{"compound": "AlBIr4Tl4", "space_group": "C2/m, No. 12", "method": "PET-OMAD-S (machine-learned potential)", "unit cell volume [Å³]": 346.9, "number of atoms in the cell": 20}
{"compound": "TlIn5S7", "space_group": "P21/m", "method": "r²SCAN", "unit cell volume (Z = 2) [Å³]": 615.2}